Within PBEsol, HgAl2S4 [Fd-3m] is found to have a cell volume of 1085 Å³, a number of atoms in the cell of 56 and a volume per atom of 19.38 Å³. Within r²SCAN+rVV10, anhydrous zinc sulfate (ZnSO4) [I-42m] is found to have a cell volume of 131.2 Å³, a number of atoms in the cell of 12 and a volume per atom of 10.93 Å³. Within PET-OMat-S (machine-learned potential), MnCoNiMg [F-43m] is found to have a cell volume (Z = 4) of 200.2 Å³. Within HSE06, MgCdGeO4 [P4122] is found to have a cell volume of 318.6 Å³, a number of atoms in the cell of 28 and a volume per atom of 11.38 Å³. Within r2SCAN, Sc4CP2 [Pbam] is found to have a cell volume (Z = 2) of 250.9 Å³ and a volume per atom of 17.92 Å³. TaSiGe [F222] was studied in PBEsol, where its cell volume equals 363.7 Å³ and its number of formula units Z equals 8. ZnGeO2 [P4/nmm] was studied in vdW-DF-cx, where its cell volume equals 103.2 Å³ and its number of atoms in the cell equals 8. Ba2SrI6 [P-62m] was studied in HSE06, where its cell volume (Z = 1) equals 366.9 Å³. Within r2SCAN, In3P2As [Pmm2] is found to have a cell volume (Z = 2) of 319.4 Å³. Within PBE, ceria (cerium(IV) oxide) is found to have a cell volume of 164.3 Å³ and a number of atoms in the cell of 12. Within PBEsol, MgGa2SiN4 [Pmn21] is found to have a cell volume of 176.0 Å³, a number of atoms in the cell of 16 and a volume per atom of 11.00 Å³. Within HSE06, YCd3 [Fm-3m] is found to have a cell volume of 368.3 Å³, a number of formula units Z of 4 and a volume per atom of 23.02 Å³. Within PET-OMat-S (machine-learned potential), BeZn2SeS2 [P3m1] is found to have a cell volume (6 atoms) of 116.2 Å³. Within r²SCAN+rVV10, KNaMoS4 [P21/m] is found to have a cell volume (14 atoms) of 364.4 Å³ and a volume per atom of 26.03 Å³. Zr3Nb2WN6 [Cmmm] was studied in PET-OMat-S (machine-learned potential), where its cell volume equals 274.7 Å³, its number of formula units Z equals 2 and its volume per atom equals 11.45 Å³. 1T-palladium diselenide was studied in PET-OMAD-S (machine-learned potential) (remark: doubtful: it relaxed to a cell whose proportions differ from the given one's by over 8%), where its cell volume equals 57.07 Å³, its number of atoms in the cell equals 3 and its volume per atom equals 19.02 Å³. Within PBE, B2 RuGa [Pm-3m] is found to have a cell volume of 28.03 Å³ and a number of atoms in the cell of 2. Within PBEsol, brown phase BaNd2CuO5 is found to have a cell volume (Z = 2) of 257.4 Å³. MgCd5S3Se3 [P3m1] was studied in PET-MAD-S 1.6 (machine-learned potential), where its cell volume equals 318.9 Å³ and its number of atoms in the cell equals 12. Within r2SCAN, Na3B5O9·H2O [Pca21] is found to have a cell volume (Z = 4) of 750.4 Å³ and a volume per atom of 9.380 Å³. Within PET-MAD-S 1.6+D3(BJ) (machine-learned potential), C48H20I4 [P-1] is found to have a cell volume (Z = 1) of 859.8 Å³. Within r²SCAN+U, CaMnO3 [Pnma] is found to have a cell volume (Z = 4) of 206.0 Å³. Within r2SCAN, Fe6AlInC2 [Fm-3m] (remark: doubtful) is found to have a cell volume of 456.7 Å³, a number of formula units Z of 4 and a volume per atom of 11.42 Å³. Within r²SCAN+rVV10, Er5Au2Bi [I4/mcm] is found to have a cell volume of 817.3 Å³, a number of formula units Z of 4 and a volume per atom of 25.54 Å³.